Within PBEsol, KYNiCl₆ (P312) (remark: another spin order may be lower) is found to have a net magnetic moment of 2.00 μB per formula unit.
Within r2SCAN+D4, YSI (Pmmn) is found to have a net magnetic moment of 0.00 μB per formula unit.
Th₅Mn₂Fe₄Si₆ (I4mm) was studied in r²SCAN, where its net magnetic moment equals 0.00 μB per formula unit.
Within r2SCAN+rVV10, VTaO4 (F222) (remark: not the ground state) is found to have a net magnetic moment of 0.00 μB per formula unit.
Na₄SiSe₄ (P4̄2₁c) was studied in r²SCAN, where its net magnetic moment equals 0.00 μB per formula unit.
RhNi2Cu (Cmmm) was studied in PBEsol (remark: doubtful), where its net magnetic moment equals 0.47 μB per formula unit.
PrGd₇Mo₁₂O₄₈ (Cm) was studied in r²SCAN (remark: 4f moments left out; the magnetic order is undecided), where its net magnetic moment equals 7.00 μB per formula unit.
Within r²SCAN, Gd3FeIn (Pm-3m) (remark: doubtful; another spin order may be lower) is found to have a net magnetic moment of 21.10 μB per formula unit.
SrZnB₂O₅ (C2) was studied in r²SCAN, where its net magnetic moment equals 0.00 μB per formula unit.
Within r2SCAN+rVV10, Ba₅AgSi₂O (I4/mcm) is found to have a net magnetic moment of 0.00 μB per formula unit.
Within r²SCAN, PdRuMoO₆ (Pnnn) (remark: the magnetic order is undecided) is found to have a net magnetic moment of 0.00 μB per formula unit.
ilmenite AgBiO₃ was studied in r²SCAN, where its net magnetic moment equals 0.00 μB per formula unit.